DFT results

r²SCAN+rVV10 predicts that C22H36N6NiO2S4 [P-1] has a formation enthalpy of -0.2 eV per atom.